- AlSF (P3m1): PET-MAD-S 1.6+D3(BJ) (machine-learned potential) conventional cell volume (3 atoms) 56.09 Å³, volume per atom 18.70 Å³
- Pb3Ir2S3 (R-3): r2SCAN+rVV10 conventional cell volume (hexagonal axes, 96 atoms) 2120 Å³, volume per atom 22.08 Å³